DFT results

1. β-GaS (P63/mmc), -1.5% uniaxial strain along [11-20]: HSE06+D3 lattice constant c 15.85 Å, density 3.881 g/cm³, mean distance to the nearest neighbour 2.318 Å, shortest distance from S to its first shell of neighbours 2.318 Å, longest distance from S to its first shell of neighbours 2.328 Å, mean transverse strain 0.310 %; vs observed: unstrained GaS (hexagonal, P63/mmc): density = 3.8 g/cm³ (298 K); unstrained GaS (α, hexagonal, P63/mmc): a = 3.59, c = 15.44 Å
2. Rb3TcO4 (I-42m), +2% uniaxial deformation along [100]: HSE06 lattice constant c 8.261 Å, density 4.003 g/cm³, mean distance to the nearest neighbour 2.185 Å, shortest distance from Rb to its first shell of neighbours 2.774 Å, longest distance from Rb to its first shell of neighbours 2.949 Å, mean transverse strain -0.906 %
3. TiNb2CoCu6 (P4mm): r²SCAN (remark: doubtful) lattice constant c 15.29 Å